With DFT (r2SCAN), we obtain for cesium rubidium protactinium oxide (CsRb2PaO4) in C2/m, no. 12 an energy above the ground-state hull of 3 meV/atom, an E_coh of 5.09 eV per atom, a theoretical density of 5.85 g/cm³ and a ΔEf with SOC of -2.608 eV per atom.
Calculations on W2NbS5Te in P3m1, no. 156 with r2SCAN+D3(BJ) yield a theoretical density of 7.099 g/cm³, an average nearest-neighbor distance ⟨dNN⟩ of 2.464 Å, a unit cell dimension a of 3.281 Å, a lattice parameter c of 18.78 Å and a mean Nb-site bond distance (CN = 6) of 2.459 Å.
With r2SCAN+U, we obtain for CrSnRuO6 in P42nm a shear modulus of 96.0 GPa, a modulus of elasticity of 251 GPa, a Poisson's ratio of 0.31, a theoretical density of 6.22 g/cm³, a bulk modulus of 216 GPa and an AU of 2.9.
With r2SCAN+rVV10, we obtain for barium silver hafnium sulfide (BaAg2HfS4) in I222, no. 23 a bulk modulus of 43 GPa.